1. Cd₄CsAs₃ (P4/mmm): r2SCAN+rVV10 S_vib at 50 K 78.4 J/(mol K), S_vib at 100 K 174.4 J/(mol K), S_vib at 200 K 297.6 J/(mol K), S_vib at 298 K 374.4 J/(mol K), S_vib at 600 K 512.0 J/(mol K), S_vib at 1000 K 613.6 J/(mol K)
2. ULa₃O₆Cl₃ (P6₃/m): r²SCAN S_vib at 50 K 35 J/(mol K), S_vib at 100 K 112 J/(mol K), S_vib at 200 K 251 J/(mol K), S_vib at 298 K 356 J/(mol K), S_vib at 600 K 564 J/(mol K), S_vib at 1000 K 725 J/(mol K)
3. GeSbTe₃ (R3̄): r2SCAN+rVV10 S_vib at 50 K 47.0 J/(mol K), S_vib at 100 K 105.5 J/(mol K), S_vib at 200 K 181.5 J/(mol K), S_vib at 298 K 229.0 J/(mol K), S_vib at 600 K 314.5 J/(mol K), S_vib at 1000 K 378.0 J/(mol K)
4. YIrAl (Pnma): r²SCAN S_vib at 50 K 11.7 J/(mol K), S_vib at 100 K 36.3 J/(mol K), S_vib at 200 K 76.2 J/(mol K), S_vib at 298 K 103.2 J/(mol K), S_vib at 600 K 153.9 J/(mol K), S_vib at 1000 K 191.7 J/(mol K)